DFT results

Al5 As2 N2 P1 (R3m), R3m site ordering, fraction of unlike pairs = 40%; r²SCAN; energy relative to the R3m ordering with 20% unlike pairs: -0.062 meV/atom